First-principles data

HSE06 hybrid DFT run on ZrTiW2Si2 (P4mm) (remark: without LO-TO splitting) finished: ω_max(Γ) = 406 cm^-1
PET-OMat-S (machine-learned potential) run on CuNi₆Ta (P-6m2, No. 187) (remark: without LO-TO splitting) finished: ω_max(Γ) = 278 cm^-1